First-principles data

Q: What does r²SCAN with HSE06 band edges give for a Mn-for-Li substitution in lithium orthoniobate [P2/c] (site 2f at 0.5 0.87 0.25) (remark: further charges may be stable)?
A: The zero-phonon transition energy for electron capture by the q = +3 defect is 2.96 eV, the lattice relaxation energy for electron capture by the +3 charge state is 1.34 eV, the average phonon energy for electron capture in charge state +3 is 61 meV, the Huang–Rhys factor S (lower bound, electron capture, q = +3) is 21.8, the classical barrier height E$_{b}$ for radiationless electron capture at defect charge +3 is 0.49 eV and the emission peak energy for radiative electron capture in charge state +3 is 1.62 eV.

Q: What does r²SCAN+rVV10 with HSE06 band edges give for a Cd-for-B substitution in h-boron nitride [P6$_{3}$/mmc] (remark: further charges may be stable)?
A: The zero-phonon transition energy for electron capture by the q = 0 defect is 2.49 eV, the lattice relaxation energy for electron capture by the 0 charge state is 0.42 eV, the average phonon energy for electron capture in charge state 0 is 136 meV, the classical barrier height E$_{b}$ for radiationless electron capture at defect charge 0 is 2.53 eV, the emission peak energy for radiative electron capture in charge state 0 is 2.07 eV and the PL band width W(300 K) for electron capture by the 0 state is 0.57 eV.

Q: What does r²SCAN with HSE06 band edges give for a Ba vacancy in barium orthophosphate [R$\bar{3}$m] (site 6c at 0 0 0.21)?
A: The zero-phonon transition energy for electron capture by the q = -1 defect is 5.38 eV, the lattice relaxation energy for electron capture by the -1 charge state is 1.62 eV, the average phonon energy for electron capture in charge state -1 is 72 meV, the classical barrier height E$_{b}$ for radiationless electron capture at defect charge -1 is 2.19 eV, the emission peak energy for radiative electron capture in charge state -1 is 3.76 eV and the PL band width W(300 K) for electron capture by the -1 state is 0.86 eV.

Task: estimate the r²SCAN+rVV10 with HSE06 band edges result for a Cd vacancy in CdIn$_{4}$P$_{4}$Se [R3m] (remark: further charges may be stable).
Answer: zero-phonon transition energy for electron capture by the q = -1 defect 0.58 eV, lattice relaxation energy for electron capture by the -1 charge state 0.40 eV, average phonon energy for electron capture in charge state -1 16 meV, Huang–Rhys factor S (lower bound, electron capture, q = -1) 25.7 and classical barrier height E$_{b}$ for radiationless electron capture at defect charge -1 0.02 eV